Calculated properties

Formula  Space group  Method  Result
Sc$_2$AgAl$_2$  #127  DFT (r2SCAN)  ε$_2$ at 3 eV excluding the intraband (Drude) term 8.9; ε$_2$ at 5 eV excluding the intraband (Drude) term 10
Nb$_3$P$_2$  #62  DFT (r2SCAN)  ε$_2$ at 0.5 eV excluding the intraband (Drude) term 78; ε$_2$ at 0.75 eV excluding the intraband (Drude) term 59; ε$_2$ at 1 eV excluding the intraband (Drude) term 42; ε$_2$ at 1.25 eV excluding the intraband (Drude) term 36; ε$_2$ at 1.5 eV excluding the intraband (Drude) term 28; ε$_2$ at 2 eV excluding the intraband (Drude) term 23